r2SCAN+rVV10 with HSE06 band edges gives a missing arsenic atom (v_{As}) in monoclinic As1 Cd1 Cs1 Se3 (space group P2_1/c, #14) (at the defect's most favorable μ limit) (remark: further charges may be stable) a formation energy with the Fermi level at midgap of 0.88 eV.
r2SCAN with HSE06 band edges predicts that lanthanum incorporated on the calcium sublattice (La_{Ca}) in trigonal Ba1 Ca2 Mg1 O8 Si2 (space group P-3, #147) (at the defect's most favorable μ limit) (remark: further charges may be stable) has a formation energy with the Fermi level at midgap of -0.38 eV.
r2SCAN with HSE06 band edges predicts that interstitial H in Al4SnO7 (space group Pmn21) (in the growth that favours it most) has a formation energy with the Fermi level at midgap of 0.95 eV.
r2SCAN+rVV10 with HSE06 band edges predicts that zirconium incorporated on the scandium sublattice (Zr_{Sc}) in monoclinic Sb1 Sc1 Se3 (space group P2_1/m, #11) (at the defect's most favorable μ limit) has a formation energy with the Fermi level at midgap of 0.68 eV.
r2SCAN with HSE06 band edges gives magnesium incorporated on the sodium sublattice (Mg_{Na}) in orthorhombic Ag1 Na3 O2 (space group Ibam, #72) (4a site at x = 0, y = 0, z = 0.25, growth conditions giving the lowest defect formation energy) a formation energy with the Fermi level at midgap of 1.66 eV.
r2SCAN with HSE06 band edges gives silicon incorporated on the aluminum sublattice (Si_{Al}) in cubic ordered Ga0.875Al0.125As (space group F-43m, #216) (at the defect's most favorable μ limit) (remark: further charges may be stable) a formation energy with the Fermi level at midgap of 0.33 eV.
r2SCAN with HSE06 band edges gives interstitial Na in WO3 (space group P21/c) (in the growth that favours it most) a formation energy with the Fermi level at midgap of -1.18 eV.
r2SCAN+rVV10 with HSE06 band edges gives a missing carbon atom (v_{C}) in monoclinic C10H14Cl2N4O7P2 (space group C2/c, #15) (8f position, fractional coordinates 0.12, 0.17, 0.4, with the compound's decomposition products as reservoirs) (remark: further charges may be stable) a formation energy with the Fermi level at midgap of 1.86 eV.
r2SCAN with HSE06 band edges gives a missing oxygen atom (v_{O}) in monoclinic Ge1 O6 S2 (space group P2_1/c, #14) (at (0.28, 0.17, 0.97), Wyckoff 4e, for the growth condition that minimizes the defect's E_f) a formation energy with the Fermi level at midgap of 1.85 eV.
r2SCAN with HSE06 band edges predicts that the bromine self-interstitial (Br_{i}) in triclinic Br1 F3 Rb1 Sb1 (space group P-1, #2) (at the defect's most favorable μ limit) has a formation energy with the Fermi level at midgap of 1.63 eV.
r2SCAN with HSE06 band edges gives Mg vacancy in Ca3MgO4 (space group Cmmm) (in the growth that favours it most) a formation energy with the Fermi level at midgap of -0.32 eV.
r2SCAN with HSE06 band edges predicts that magnesium incorporated on the lithium sublattice (Mg_{Li}) in tetragonal lithium carbodiimide (space group I4/mmm, #139) (at the defect's most favorable μ limit) (remark: further charges may be stable) has a formation energy with the Fermi level at midgap of 0.45 eV.
r2SCAN with HSE06 band edges gives zirconium incorporated on the scandium sublattice (Zr_{Sc}) in monoclinic S1 Sc2 Se2 (space group C2/m, #12) (at (0, 0.34, 0), Wyckoff 4g, synthesis conditions most conducive to this defect) a formation energy with the Fermi level at midgap of -0.37 eV.
r2SCAN+rVV10 with HSE06 band edges gives chlorine incorporated on the sulfur sublattice (Cl_{S}) in stibnite antimony sulfide (Wyckoff 4c, x = 0.38, y = 0.25, z = 0.56, in the chemical potential limit that most favors the defect) a formation energy with the Fermi level at midgap of 0.09 eV.
r2SCAN+rVV10 with HSE06 band edges gives Pr on Bi's site in BiTeI (space group P21/m) (in equilibrium with the phases into which the crystal would decompose) a formation energy with the Fermi level at midgap of 0.72 eV.
r2SCAN with HSE06 band edges predicts that nitrogen incorporated on the oxygen sublattice (N_{O}) in monoclinic SrBiO3 (defect on 4e at 0.23, 0.69, 0.45, at the chemical potentials of the phases the host would decompose to) (remark: further charges may be stable) has a formation energy with the Fermi level at midgap of 4.77 eV.
r2SCAN with HSE06 band edges predicts that a missing fluorine atom (v_{F}) in orthorhombic barium hexafluorozirconate (space group Cmme, #67) (16o, (x, y, z) = (0.19, 0.13, 0.75), allowed chemical potentials that most favor this defect) has a formation energy with the Fermi level at midgap of -1.92 eV.
r2SCAN with HSE06 band edges predicts that iron incorporated on the scandium sublattice (Fe_{Sc}) in orthorhombic calcium scandate (space group Cmcm, #63) (at the defect's most favorable μ limit) has a formation energy with the Fermi level at midgap of 0.44 eV.
r2SCAN with HSE06 band edges predicts that Ga on Zn's site in ZnGa4As4S (space group R3m) (in the growth that favours it most) (remark: further charges may be stable) has a formation energy with the Fermi level at midgap of 0.46 eV.
r2SCAN with HSE06 band edges predicts that Pt on Ga's site in zinc-blende GaAs (space group F-43m) (in the growth that favours it most) (remark: further charges may be stable) has a formation energy with the Fermi level at midgap of 2.27 eV.
r2SCAN with HSE06 band edges gives a missing phosphorus atom (v_{P}) in cubic ordered In0.75Ga0.25P (space group P-43m, #215) (at the defect's most favorable μ limit) (remark: further charges may be stable) a formation energy with the Fermi level at midgap of 2.01 eV.
r2SCAN+rVV10 with HSE06 band edges predicts that interstitial H in Se2S (space group C2) (in the growth that favours it most) has a formation energy with the Fermi level at midgap of 1.38 eV.
r2SCAN+rVV10 with HSE06 band edges gives antisite sulfur on the bismuth sublattice (S_{Bi}) in trigonal Bi4 In2 S9 (space group P-3c1, #165) (Wyckoff position 4d (1/3, 2/3, 0.31), most favorable growth conditions for the defect) (remark: further charges may be stable) a formation energy with the Fermi level at midgap of 1.07 eV.
r2SCAN with HSE06 band edges gives lanthanum incorporated on the strontium sublattice (La_{Sr}) in tetragonal C1 O5 Sr3 (space group I4/mcm, #140) (8h site at (0.18, 0.68, 0), under the most favorable growth conditions for the defect) (remark: further charges may be stable) a formation energy with the Fermi level at midgap of 1.05 eV.